First-principles data

MS2 predicts that L12 FeNi₃ has a C33 of 297 GPa, a C44 of 143 GPa and a C66 of 143 GPa. When it is measured, the C44 is 124 GPa (298 K). r2SCAN+D3 gives NbIr (P4/mmm) a C33 of 487 GPa, a C44 of 144 GPa and a C66 of 51.2 GPa. DFT-PBEsol gives Os₄Al₃Si (P4/mmm) a C33 of 407.5 GPa, a C44 of 144.4 GPa, a ν (Hill average) of 0.284, a polycrystalline longitudinal elastic wave velocity vl of 5.687 km s⁻¹, a polycrystalline transverse sound velocity of 3.124 km s⁻¹ and a Debye temperature (elastic) of 439.0 K. DFT-PBEsol gives NbRu5NiAl5 (I-4m2) a C33 of 356.6 GPa, a C44 of 113.7 GPa, a ν (Hill average) of 0.280, a polycrystalline longitudinal elastic wave velocity vl of 6.708 km s⁻¹, a polycrystalline transverse sound velocity of 3.711 km s⁻¹ and a Debye temperature (elastic) of 518.6 K. vdW-DF3-opt2 predicts that theta-copper dialuminide has a C33 of 191 GPa, a C44 of 23.5 GPa and a C66 of 46.4 GPa. vdW-DF2 predicts that YCu₂ (Imma) has a C33 of 108 GPa, a C44 of 19.8 GPa and a C66 of 19.5 GPa. DFT-PBEsol predicts that Ca2Rh3Sb (R-3m) has a C33 of 229.7 GPa, a C44 of 41.35 GPa, an unscreened plasma energy averaged over polarisation directions of 3.315 eV, an ab-plane unscreened plasma frequency of 2.937 eV, a c-axis Drude plasma frequency of 3.965 eV and a ρ0λ averaged over transport directions of 19.01 10⁻¹⁶ Ω m². r2SCAN+D3 predicts that CsCl-type nitinol has a C33 of 209 GPa, a C44 of 49.9 GPa and a C66 of 49.9 GPa. Measurements on TiNi (Pm-3m) find a C44 of 40 GPa (B2). BLYP gives antifluorite magnesium germanide a C33 of 102 GPa, a C44 of 39.2 GPa and a C66 of 39.2 GPa. Experimentally, it has a C44 of 46.5 GPa. DFT-HSE06 gives Co₂AlGa₂ (P3̄m1) a C33 of 339.2 GPa, a C44 of 59.09 GPa, a ν (Hill average) of 0.296, a polycrystalline longitudinal elastic wave velocity vl of 5.982 km s⁻¹, a polycrystalline transverse sound velocity of 3.220 km s⁻¹ and a Debye temperature (elastic) of 452.8 K. DFT-PBEsol predicts that Ti2CuAs4 (P-4m2) has a C33 of 131.3 GPa, a C44 of 58.17 GPa, a ν (Hill average) of 0.315, a polycrystalline longitudinal elastic wave velocity vl of 5.221 km s⁻¹, a polycrystalline transverse sound velocity of 2.714 km s⁻¹ and a Debye temperature (elastic) of 355.9 K. DFT-PBEsol predicts that TaPd₆Al (P4/mmm) has a C33 of 304.4 GPa, a C44 of 120.0 GPa, a ν (Hill average) of 0.296, a polycrystalline longitudinal elastic wave velocity vl of 5.357 km s⁻¹, a polycrystalline transverse sound velocity of 2.885 km s⁻¹ and a Debye temperature (elastic) of 392.3 K.